First-principles data

formula, space group, functional, cell volume (Z = 2) [Å³]
AgAlI4, I-4, r²SCAN, 495.6